Within DFT (r2SCAN), SrHfPtAu2 (Pnma) is found to have a net magnetic moment of 0.00 μB per atom.
AgRuO3 (R-3) was studied in DFT (r2SCAN), where its net magnetic moment equals 0.00 μB per atom.
Within DFT (r2SCAN), Hf2TiRu (P4/mmm) is found to have a net magnetic moment of 0.00 μB per atom.
MgFeCrO4 (P4122) was studied in r2SCAN+U, where its net magnetic moment equals 0.29 μB per atom.
Within r2SCAN+rVV10, Rb3PtO2 (Pnnm) is found to have a net magnetic moment of 0.00 μB per atom.
Sr7ZnMn16F48 (P31m) was studied in hybrid DFT (HSE06) (remark: the magnetic order is undecided), where its net magnetic moment equals 0.56 μB per atom.
Within r2SCAN+U, Ag2MgMnCl6 (R3) is found to have a net magnetic moment of 0.00 μB per atom.
MnNi5 (Cmmm) (+1.12% shear strain between [100] and [010]) was studied in HISS, where its net magnetic moment equals 1.54 μB per atom.
Within DFT (r2SCAN), Cd16PdTe16 (R3m) is found to have a net magnetic moment of 0.00 μB per atom.
Within r2SCAN+U+rVV10, YAgMnCl6 (P-31c) is found to have a net magnetic moment of 0.00 μB per atom.
Within r2SCAN+rVV10, CsDy5S8 (C2/m) (remark: 4f moments left out) is found to have a net magnetic moment of 0.00 μB per atom.
Within r2SCAN+U, Mn3(P2O7)2 (P-1) is found to have a net magnetic moment of 0.00 μB per atom.